C$_{9}$H$_{10}$O$_{2}$ (space group P2$_{1}$) was studied in r2SCAN+rVV10, where its effective mass of holes in the b direction equals 1.6 m_0, its hole effective mass at 5° from the a axis equals 4.6 m_0 and its m* of holes at 5° from the normal to (001) equals 20 m_0.

Within r2SCAN, YScPt$_{2}$Ga$_{2}$ (space group P$\bar{3}$m1) is found to have a plasma frequency of 4.90 eV, a Fermi velocity v$_{F}$ (rms) of 6.10 ×10⁵ m/s, a ρ$_{0}$ × λ of 13.0 ×10⁻¹⁶ Ω m², a minimum plasma energy ħω_p of 4.68 eV, a highest plasma frequency ω$_{p}$ in any direction of 5.32 eV and a product of bulk resistivity and mean free path (ρ$_{0λ}$) along the optimal axis of 10.2 ×10⁻¹⁶ Ω m².

Within r2SCAN with HSE06 band edges, RuO$_{2}$/GaP(110) (remark: this method failed a lab check: a barrier's change between two contacts on one III–V crystal; this method failed a lab check: a barrier's change between two nitrides or other such compounds on Si or Ge) is found to have an n-type barrier height of 1.23 eV and a p-type barrier height of 1.01 eV.

Within HSE06, GaAsO4 (space group I-4) is found to have a ΔE$_{f}$ of -1.58 eV/atom. When GaAsO4 (P3121) is measured, the formation enthalpy is -240.6 kcal/mol (298 K).